First-principles data

KNaHg2Sb2Te6 (Pmn2_1, #31) was studied in r2SCANh, where its calculated band gap equals 1.68 eV.
Within G₀W₀@r2SCAN, Ba3SrTi4O12 (I4mm, #107) is found to have a calculated band gap by G0W0 of 3.56 eV.
Sc3GaN4 (Pmmm, #47) was studied in r²SCAN, where its volume equals 11.0 Å³/atom.
Within HSE06 + spin-orbit coupling, holes in Ga2SiTe (I-42d) is found to have a Seebeck coefficient at 300 K (doping 1e+18 per cm³) of 377 μV/K, a Seebeck coefficient at 300 K (doping 1e+19 per cm³) of 211 μV/K, a Seebeck coefficient at 300 K (doping 1e+20 per cm³) of 92 μV/K and a Seebeck coefficient at 300 K (doping 1e+21 per cm³) of 34 μV/K.
Y2Pd4AlSi3 (P-4m2, #115) was studied in r²SCAN, where its elastic constant (C11) equals 204 GPa, its elastic constant (C12) equals 84.6 GPa, its elastic constant (C13) equals 118 GPa, its elastic constant (C33) equals 195 GPa, its elastic constant (C44) equals 61.2 GPa and its elastic constant (C66) equals 42.8 GPa.
Within r²SCAN, HfTiRu2 (Fm-3m, #225) is found to have a shear modulus of 108 GPa and a Young's modulus of 277 GPa.
MgRhCuAu (Pmmm, #47) was studied in r²SCAN, where its states at the Fermi level equals 0.57 per eV per atom.
Ag2HfSO6 (Fm-3m) was studied in PET-OMat-S+D3(BJ) (machine-learned potential), where its volume equals 10.6 Å³/atom.
Oxygen incorporated on the nitrogen sublattice (ON) in β-Si3N4 (P6_3/m, #176) (2c site (1/3, 2/3, 0.25)) was studied in r2SCAN with HSE06 band edges, where its zero phonon line (hole capture at charge -1) equals 3.87 eV, its relaxation energy (hole capture at charge -1) equals 1.07 eV, its mean phonon energy (hole capture at charge -1) equals 75 meV, its lower bound on the Huang Rhys factor (hole capture at charge -1) equals 14.2, its classical barrier to nonradiative capture (hole capture at charge -1) equals 1.84 eV and its emission peak if radiative (hole capture at charge -1) equals 2.80 eV.
Zr2CO (P6_3/mmc, #194) was studied in r²SCAN, where its volume equals 12.8 Å³/atom.
Within r2SCAN+rVV10, Ba2SrIr (Cmcm, #63) is found to have a largest atomic moment of 0.04 μB, a magnetisation of 0.01 T and a size of the spin polarisation at Fermi level of 3 %.
Ba3SbAs (P2_1/c, #14) was studied in r2SCAN+rVV10 shifted to the HSE06 gap, where its refractive index at 589 nm (at 12° from c) equals 3.47, its refractive index at 589 nm (along b) equals 3.47 and its refractive index at 589 nm (at 21° from a) equals 3.68.
Within r²SCAN, Ti3Pd2Cu (Cmmm) is found to have a quadrupole coupling size (Cu) of 10.9 MHz and a highest NQR line (Cu) of 5.64 MHz.
Within r2SCAN with HSE06 band edges, the 3C-SiC(110)/LaSe interface (remark: this method failed its lab check) is found to have an electron barrier of 0.60 eV and a hole barrier of 1.62 eV.
BaPdCu5P2 (P4/mmm, #123) was studied in r²SCAN, where its mean Bader charge (Ba) equals 1.35 e, its mean Bader charge (Pd) equals -0.46 e, its mean Bader charge (Cu) equals 0.19 e and its mean Bader charge (P) equals -0.91 e.
Oxygen in an interstitial position neighboring oxygen in an interstitial position (O_{i}–O_{i}) in 4H-SiC was studied in HSE (remark: O_i–O_i(+2) can rearrange into a lower defect), where its metastable transition level above valence band (+2/+1) equals 0.73 eV and its metastable transition level below conduction band (+2/+1) equals 2.41 eV.